DFT results

* Sc6Ni7Al16 (Fm-3m): r2SCAN energy above hull 12 meV/atom, cohesive energy 4.58 eV/atom, states at Fermi level 0.54 per eV per atom, unenhanced Sommerfeld coefficient 37.1 mJ/(mol K²), density 4.24 g/cm³
* hexagonal As2PdRb5 (P63/mmc): r2SCAN+rVV10 energy above hull 6 meV/atom, cohesive energy 2.27 eV/atom, states at Fermi level 0.28 per eV per atom, unenhanced Sommerfeld coefficient 5.36 mJ/(mol K²), density 3.85 g/cm³
* tetragonal MnSiY (P4/nmm): r2SCAN isochoric heat capacity (50 K) 14.4 J/(mol K), isochoric heat capacity (100 K) 40.8 J/(mol K), isochoric heat capacity (200 K) 62.4 J/(mol K), isochoric heat capacity (298 K) 68.7 J/(mol K), isochoric heat capacity (600 K) 73.2 J/(mol K), isochoric heat capacity (1000 K) 74.1 J/(mol K)
* Sc2ZrCo3 (P4/mmm): PBEsol+DMFT electronic heat capacity coefficient γ 18.588 mJ/(mol K²)
* monoclinic Li2S4SnZn (Pc): r2SCAN isochoric heat capacity (50 K) 42.4 J/(mol K), isochoric heat capacity (100 K) 91.2 J/(mol K), isochoric heat capacity (200 K) 152.8 J/(mol K), isochoric heat capacity (298 K) 175.2 J/(mol K), isochoric heat capacity (600 K) 192.8 J/(mol K), isochoric heat capacity (1000 K) 196.8 J/(mol K)
* Ca4Pd3Zn (Pmm2): r2SCAN energy above hull 42 meV/atom, cohesive energy 3.36 eV/atom, states at Fermi level 0.48 per eV per atom, unenhanced Sommerfeld coefficient 8.96 mJ/(mol K²), density 4.70 g/cm³
* MnGa2Al6 (P-62m), P-62m order with 0% unlike pairs: PBEsol+DMFT electronic heat capacity coefficient γ 6.696 mJ/(mol K²)
* PtCo3Rh2Al6 (Amm2): PBEsol+DMFT electronic heat capacity coefficient γ 35.02 mJ/(mol K²)
* tetragonal Ga2LaMg2 (P4/mmm): r2SCAN energy above hull 37 meV/atom, cohesive energy 3.09 eV/atom, states at Fermi level 0.49 per eV per atom, unenhanced Sommerfeld coefficient 5.80 mJ/(mol K²), density 4.71 g/cm³
* orthorhombic Cu2K3O4 (Cmcm): r2SCAN vibrational entropy (50 K) 20.7 J/(mol K), vibrational entropy (100 K) 72.0 J/(mol K), vibrational entropy (200 K) 164.7 J/(mol K), vibrational entropy (298 K) 234.9 J/(mol K), vibrational entropy (600 K) 377.1 J/(mol K), vibrational entropy (1000 K) 487.8 J/(mol K)
* MnIrCuGa (F-43m): r2SCAN energy above hull 58 meV/atom, cohesive energy 4.57 eV/atom, states at Fermi level 0.29 per eV per atom, unenhanced Sommerfeld coefficient 2.72 mJ/(mol K²), density 11.77 g/cm³, formation energy with spin-orbit coupling -0.286 eV/atom
* tetragonal Ba5Pt2Sn (I4/mcm): r2SCAN energy above hull 23 meV/atom, cohesive energy 3.86 eV/atom, states at Fermi level 0.78 per eV per atom, unenhanced Sommerfeld coefficient 14.72 mJ/(mol K²), density 6.71 g/cm³, formation energy with spin-orbit coupling -0.732 eV/atom
* rhombohedral Fe9Sc2Y (R-3m): r2SCAN energy above hull 11 meV/atom, cohesive energy 4.59 eV/atom, states at Fermi level 0.61 per eV per atom, unenhanced Sommerfeld coefficient 17.3 mJ/(mol K²), density 6.42 g/cm³
* monoclinic MnO4Ti (P21/c): r2SCAN+U isochoric heat capacity (50 K) 6.6 J/(mol K), isochoric heat capacity (100 K) 31.2 J/(mol K), isochoric heat capacity (200 K) 79.2 J/(mol K), isochoric heat capacity (298 K) 107.4 J/(mol K), isochoric heat capacity (600 K) 136.8 J/(mol K), isochoric heat capacity (1000 K) 144.6 J/(mol K)
* Zr2NbAu (P4/mmm): r2SCAN energy above hull 40 meV/atom, cohesive energy 5.61 eV/atom, states at Fermi level 0.94 per eV per atom, unenhanced Sommerfeld coefficient 8.88 mJ/(mol K²), density 9.82 g/cm³, formation energy with spin-orbit coupling -0.317 eV/atom
* Ca2Rh3Ir (P63/mmc): r2SCAN energy above hull 0.0 meV/atom, cohesive energy 5.08 eV/atom, states at Fermi level 0.62 per eV per atom, unenhanced Sommerfeld coefficient 8.82 mJ/(mol K²), density 9.17 g/cm³, formation energy with spin-orbit coupling -0.478 eV/atom
* tetragonal CuHfNi (I4mm): r2SCAN energy above hull 45 meV/atom, cohesive energy 5.30 eV/atom, states at Fermi level 0.37 per eV per atom, unenhanced Sommerfeld coefficient 2.61 mJ/(mol K²), density 11.59 g/cm³, formation energy with spin-orbit coupling -0.336 eV/atom
* VGe2 (I4/mmm): PBEsol+DMFT electronic heat capacity coefficient γ 3.660 mJ/(mol K²)
* tetragonal AuSb2U (P4/nmm): r2SCAN cohesive energy 3.99 eV/atom, states at Fermi level 0.34 per eV per atom, unenhanced Sommerfeld coefficient 3.24 mJ/(mol K²), density 11.39 g/cm³, formation energy with spin-orbit coupling -0.474 eV/atom
* glassy Si0.08As0.48Te0.18Se0.26: r2SCAN+rVV10 (remark: a learned potential made the glass) vibrational entropy at 300 K 4.87 k_B per atom, zero-point energy 28.3 meV/atom
* orthorhombic AlGaTiZn (Pmmm): PBEsol+DMFT electronic heat capacity coefficient γ 3.168 mJ/(mol K²)
* zinc-blende GeSi (F-43m), pressure: 4.5 GPa: r2SCAN mean linear thermal expansion coefficient at 300 K 2.981 10⁻⁶/K, mean Grüneisen parameter at 300 K 0.539, heat capacity at constant pressure at 300 K 42.16 J/(mol K), entropy at 298.15 K 47.90 J/(mol K)
* monoclinic Cu4Fe2S3Se (Cm): PBEsol+DMFT electronic heat capacity coefficient γ 19.68 mJ/(mol K²)
* orthorhombic MgY8 (Fmmm): r2SCAN energy above hull 75 meV/atom, cohesive energy 3.80 eV/atom, states at Fermi level 0.91 per eV per atom, unenhanced Sommerfeld coefficient 19.35 mJ/(mol K²), density 4.16 g/cm³
* tetragonal CaNi2O4Sb2Se2 (I4/mmm): PBEsol+DMFT electronic heat capacity coefficient γ 13.77 mJ/(mol K²)
* B19 NbPt: PET-OMAD-S (machine-learned potential) lowest optical phonon at the zone centre (negative if imaginary) 92.51 cm⁻¹, mean linear thermal expansion coefficient at 300 K 8.274 10⁻⁶/K, mean Grüneisen parameter at 300 K 2.244, heat capacity at constant pressure at 300 K 48.54 J/(mol K), entropy at 298.15 K 71.42 J/(mol K)
* tetragonal In5Mn (I4/mcm): r2SCAN energy above hull 21 meV/atom, cohesive energy 2.55 eV/atom, states at Fermi level 0.47 per eV per atom, unenhanced Sommerfeld coefficient 6.66 mJ/(mol K²), density 7.22 g/cm³
* paramontroseite VO2 (Pnma), +2% uniaxial strain along [001]: PBEsol+DMFT electronic heat capacity coefficient γ 28.620 mJ/(mol K²)
* hexagonal CrNbP (P-62m): PBEsol+DMFT electronic heat capacity coefficient γ 12.810 mJ/(mol K²)
* tetragonal BaF4Pd (I4/mcm): r2SCAN vibrational entropy (50 K) 23.4 J/(mol K), vibrational entropy (100 K) 63.6 J/(mol K), vibrational entropy (200 K) 131.4 J/(mol K), vibrational entropy (298 K) 181.2 J/(mol K), vibrational entropy (600 K) 278.4 J/(mol K), vibrational entropy (1000 K) 353.4 J/(mol K)
* TiTaRh (C2/m): r2SCAN energy above hull 67 meV/atom, cohesive energy 6.52 eV/atom, states at Fermi level 0.67 per eV per atom, unenhanced Sommerfeld coefficient 4.77 mJ/(mol K²), density 11.48 g/cm³, formation energy with spin-orbit coupling -0.502 eV/atom
* monoclinic Ag2Al2Zn (C2/c): r2SCAN energy above hull 40 meV/atom, cohesive energy 2.88 eV/atom, states at Fermi level 0.22 per eV per atom, unenhanced Sommerfeld coefficient 2.65 mJ/(mol K²), density 6.96 g/cm³